Calculated properties

- ZrPt (Cmcm): r2SCAN total magnetic moment per atom 0.00 Bohr magnetons per atom